{"formula": "SrP5", "sg": "Pnma", "xc": "DFT (r2SCAN)", "mean Bader charge (Sr) [e]": 1.50, "mean Bader charge (P) [e]": -0.30}